First-principles data

r²SCAN gives Ti2SnC MAX phase (No. 194) a conventional cell volume (8 atoms) of 119.1 Å³.
WC predicts that Zn2HfGeO6 (R3) has a cell volume V (hexagonal axes, Z = 3) of 318.2 Å³.
r2SCAN+U gives monoclinic Sr2CoGaO5 (No. 9) a unit cell volume of 483.1 Å³, a number of atoms in the cell of 36 and a volume per atom of 13.42 Å³.
GGA-PBEsol predicts that monoclinic TiGe3O8 (No. 3) has a cell volume V (12 atoms) of 113.8 Å³ and a volume per atom of 9.485 Å³.
MACE-MPA-0 (machine-learned potential) predicts that triclinic CuAgAl2S2Se2 (No. 1) has a cell volume V of 176.0 Å³ and a number of formula units Z of 1.
GGA-PBEsol predicts that Zr2Si3Ge5 (I-4m2) has a unit cell volume (20 atoms) of 477.7 Å³ and a volume per atom of 23.89 Å³.
PET-OMAD-S (machine-learned potential) gives tetragonal SrTiO3 (No. 87) a unit cell volume of 558.2 Å³ and a number of formula units Z of 8.
r2SCAN+rVV10+SOC predicts that monoclinic Li2Al2SSe3 (No. 5) has a volume of the conventional unit cell of 352.1 Å³, a number of formula units Z of 2 and a volume per atom of 22.00 Å³.
r²SCAN predicts that orthorhombic Hf3BN2 (No. 71) has a cell volume (Z = 2) of 148.1 Å³ and a volume per atom of 12.34 Å³.
MEAM (force field) gives tetragonal MoPd8 (No. 139) a cell volume V (Z = 2) of 265.5 Å³.
r²SCAN gives Pd3FePt4 (P4/mmm) a cell volume V of 118.5 Å³ and a number of formula units Z of 1.
revPBE gives rhombohedral W2CSi (No. 166) a unit cell volume (hexagonal axes) of 156.2 Å³ and a number of atoms in the cell of 12.
MACE-MPA-0 (machine-learned potential) predicts that MgBa2Ca2Pd3O8 (P4/mmm) has a cell volume V of 261.1 Å³, a number of atoms in the cell of 16 and a volume per atom of 16.32 Å³.
r²SCAN predicts that LaAu4Sn3 (P4/mmm) has a volume of the unit cell (Z = 1) of 190.4 Å³.
r²SCAN predicts that orthorhombic HfFe6Si4P2 (No. 71) has a conventional cell volume of 316.7 Å³ and a number of atoms in the cell of 26.
TM gives HgTe (F-43m) a unit-cell volume (8 atoms) of 278.1 Å³.
PET-OMat-S (machine-learned potential) gives trigonal Fe5Sn (No. 164) a unit cell volume (Z = 1) of 78.15 Å³.
r2SCAN+D3(BJ) predicts that trigonal VTi2Pt2S10 (No. 164) has a cell volume (Z = 1) of 283.0 Å³.
WC gives L12 CrNi3 (Pm-3m) a cell volume of 43.17 Å³ and a number of formula units Z of 1.
SevenNet-l3i5+D3(BJ) (machine-learned potential) gives monoclinic AuAs3O6 (No. 10) (remark: doubtful: it relaxed to a cell whose proportions differ from the given one's by over 8%) a volume of the conventional unit cell of 138.9 Å³ and a number of formula units Z of 1.
SevenNet-l3i5 (machine-learned potential) predicts that rhombohedral IrCo (No. 166) has a volume of the conventional unit cell (hexagonal axes) of 76.32 Å³ and a number of atoms in the cell of 6.
GGA-PBEsol predicts that tetragonal CaAl2Se4 (No. 97) has a conventional cell volume (Z = 2) of 341.0 Å³ and a volume per atom of 24.36 Å³.
SevenNet-0 (machine-learned potential) predicts that cubic AgSbH6 (No. 225) has a cell volume V (Z = 4) of 361.7 Å³.
r²SCAN gives CaCAs2 (R-3m) a cell volume V (hexagonal axes) of 360.7 Å³ and a number of formula units Z of 3.
GGA-PBE predicts that tetragonal ordered Sn0.5Ge0.5C7 (No. 111) has a volume of the unit cell of 122.7 Å³ and a number of atoms in the cell of 16.
r2SCAN+D3(BJ) gives monoclinic PdSnSe4 (No. 10) a volume of the conventional unit cell of 138.0 Å³, a number of atoms in the cell of 6 and a volume per atom of 23.00 Å³.
PET-OMat-S (machine-learned potential) gives L10 NiPt a unit cell volume of 26.63 Å³ and a number of atoms in the cell of 2.
r²SCAN predicts that Na7Mg8Au7HfSn3Sb2O28 (P1) has a volume of the unit cell (56 atoms) of 683.8 Å³.
r2SCAN+rVV10 gives AgInTeSe (R3m) a volume of the conventional unit cell (hexagonal axes) of 369.0 Å³ and a number of atoms in the cell of 12.
GGA-PBEsol gives tetragonal ScPd2Cu (No. 123) a unit cell volume (4 atoms) of 58.61 Å³.
PET-OMat-S (machine-learned potential) gives orthorhombic AlBP2 (No. 26) a unit cell volume (8 atoms) of 128.2 Å³.
r²SCAN gives SrNi10P6 (Pnma) a cell volume V of 882.6 Å³ and a number of formula units Z of 4.